## tetragonal Zr-Au-In compound Zr2Au2In (P4/mbm)
r²SCAN results
interband part of Im ε(ω) at a photon energy of 3 eV: 14
interband part of Im ε(ω) at a photon energy of 5 eV: 7.4